| compound | symmetry | case | method | result |
|---|---|---|---|---|
| monoclinic Zr8Te2S | C2/m | - | r2SCAN meta-GGA | formation energy from the elements -0.72 eV per atom |
| triclinic CrO5Se | P-1 | temp. 300 K | r2SCAN meta-GGA | phonon thermal conductivity along the a axis 4.3 W m⁻¹ K⁻¹; b-axis lattice thermal conductivity 4.4 W m⁻¹ K⁻¹; lattice thermal conductivity along the c axis 6.4 W m⁻¹ K⁻¹ |
| triclinic ordered TiGe1.5Si0.5F9 | P-1 | start: r²SCAN | G₀W₀@r2SCAN | minimum over k of Ec(k) − Ev(k) in r2SCAN-based G0W0 7.88 eV; r2SCAN-based G0W0 direct–fundamental gap difference 0.00 eV |
| hexagonal IrPtBa2Sb2 | P-6m2 | - | DFT-LDA | formation energy from the elements -0.69 eV per atom |
| tetragonal Ni4Pt7CoFe2 | P4mm | - | SevenNet-l3i5 (machine-learned potential) | elastic tensor component C44 110.2 GPa; Poisson's ratio (Voigt–Reuss–Hill average) 0.308 |
| orthorhombic ordered Sn0.4Ge0.6Se0.4Te0.6 | Imm2 | +3% uniaxial deformation along [001], cell otherwise fixed | r2SCANh | calculated VBM–CBM gap 0.49 eV |
| Cr2CAs | R-3m | - | r2SCAN meta-GGA | density of states at the Fermi level 0.29 per eV per atom |
| L10 PtPd | - | - | HSE06 hybrid DFT | calculated VBM–CBM gap 0.00 eV |
| orthorhombic Mg3CaO4 | Pmmm | hole carriers | r2SCAN with spin–orbit coupling | Seebeck coefficient at 300 K and a carrier concentration of 1e+18 cm⁻³ 635 uV/K; Seebeck coefficient at 300 K and a carrier concentration of 1e+19 cm⁻³ 438 uV/K; Seebeck coefficient at 300 K and a carrier concentration of 1e+20 cm⁻³ 248 uV/K; Seebeck coefficient at 300 K and a carrier concentration of 1e+21 cm⁻³ 98 uV/K |
| tetragonal Pt5Mg2B | I4mm | - | r2SCAN meta-GGA | (ρλ)_max (worst transport axis) 18.8 ×10⁻¹⁶ Ω m² |
| hexagonal molybdenum dinitride | P-6m2 | - | r2SCAN meta-GGA | net magnetization 0.00 μB per atom |
| monoclinic IrY2Ge | P21/m | - | r2SCAN meta-GGA | elastic tensor component C46 2.1 GPa |
| cubic Sn6Rh7Zr4 | Im-3m | - | r2SCAN meta-GGA | formation energy from the elements -0.69 eV per atom |
| tetragonal AuTa8 | I4/mmm | - | r2SCAN meta-GGA | Ta 5d PDOS at EF (states/eV/Ta atom) 0.60; Au 5d PDOS at EF (states/eV/Au atom) 0.10 |
| LaAu2Ge2 | I4/mmm | - | r2SCAN meta-GGA | ε′(633 nm) 5.0; dielectric loss factor ε″ at 633 nm wavelength 18 |
| AgNb2F11 | Ibam | - | r2SCAN meta-GGA | average atomic basin volume of silver from Bader analysis 18.5 Å³; average atomic basin volume of niobium from Bader analysis 8.7 Å³; average atomic basin volume of fluorine from Bader analysis 14.6 Å³ |